Within revPBE, rock-salt LiF (+0.5% biaxial strain in the (111) plane) is found to have an electron effective mass m* of 0.89 mₑ.